First-principles data

Zr3N in R-3c was studied in r2SCAN-L, where its unit cell volume (hexagonal axes, 24 atoms) equals 437.5 Å³. Within BEEF-vdW, K2AlInTe4 in I-42m is found to have a unit cell volume of 570.2 Å³ and a number of formula units Z of 2. HfPb$_2$Pd$_4$Pt in I4/mmm was studied in DFT-r2SCAN, where its unit cell volume (Z = 2) equals 324.2 Å³ and its volume per atom equals 20.26 Å³. Sc4Rh8Zn2InGa in I4/mmm was studied in PET-OMat-S (machine-learned potential), where its volume of the unit cell equals 499.2 Å³ and its number of atoms in the cell equals 32. Within DFT (LDA), BInN$_2$ in Cm is found to have a unit cell volume (Z = 6) of 312.7 Å³. InMg$_6$Sn in P4/mmm was studied in HSE03, where its volume of the unit cell equals 179.6 Å³ and its number of atoms in the cell equals 8. Co$_4$FePt$_6$Rh in Pmm2 was studied in DFT-PBEsol, where its unit cell volume (Z = 1) equals 159.3 Å³. Within DFT-PBE, As$_2$BePb in R3m is found to have a volume of the unit cell (hexagonal axes, Z = 3) of 290.0 Å³.